Task: estimate the r²SCAN result for a (0001) slab of CsKSn<sub>2</sub>O<sub>3</sub> (space group No. 166).
Answer: surface energy 0.20 J/m2

Task: estimate the r2SCAN+rVV10 result for a (0001) slab of K<sub>6</sub>Na<sub>3</sub>AlSb<sub>4</sub> (space group No. 194) (outermost layer a half layer of Sb, subsurface 3 K).
Answer: surface energy 0.56 J/m2

Task: estimate the r²SCAN result for a (11-20) slab of Mg<sub>3</sub>Ga<sub>2</sub>S<sub>6</sub> (space group No. 146).
Answer: surface energy 0.52 J/m2

Task: estimate the r²SCAN result for a (102) slab of YSbTe (space group No. 62).
Answer: surface energy 0.58 J/m2

Task: estimate the r2SCAN+rVV10 result for a (111) slab of Tl<sub>3</sub>CuTeSe (space group No. 199) (remark: perhaps lowered by a distortion).
Answer: surface energy 0.20 J/m2

Q: What does r²SCAN give for a (0001) slab of PdSnF<sub>6</sub> (space group No. 148)?
A: The surface energy is 0.61 J/m2.

Q: What does r²SCAN give for a (100) slab of bismuth copper oxytelluride (space group No. 129) (outermost layer BiCuOTe, subsurface BiCuOTe)?
A: The surface energy is 0.36 J/m2.

Task: estimate the r²SCAN result for a (111) slab of copper(III) oxide (space group No. 43) (remark: may be polar).
Answer: surface energy 0.84 J/m2

Task: estimate the r²SCAN result for the (310) surface of V8Co (space group I4/mmm).
Answer: surface energy 2.80 J/m2

Q: What does r²SCAN give for the (100) surface of Sc2Au4ZnAl (space group P4/mmm)?
A: The surface energy is 1.16 J/m2.

Task: estimate the r²SCAN result for the (113) surface of ScCu6Si2 (space group P4/mmm).
Answer: surface energy 1.51 J/m2

Q: What does r2SCAN+rVV10 give for the (105) surface of AgCdInSe3 (space group I-42d)?
A: The surface energy is 0.50 J/m2.

Task: estimate the r2SCAN+rVV10 result for a (021) slab of CsKSnBi (space group No. 57).
Answer: surface energy 0.33 J/m2

Q: What does r2SCAN+rVV10 give for a (111) slab of TiPtSi (space group No. 216)?
A: The surface energy is 2.13 J/m2.

Q: What does HSE give for a (101) slab of Ru<sub>2</sub>CoAl<sub>3</sub> (space group No. 123) (film thickness 11.1 Å) (remark: doubtful: it includes the strain energy of another functional's geometry)?
A: The surface energy is 2.76 J/m2.

Q: What does r2SCAN+rVV10 give for a (11-23) slab of Sc<sub>3</sub>RhO<sub>6</sub> (space group No. 146)?
A: The surface energy is 2.01 J/m2.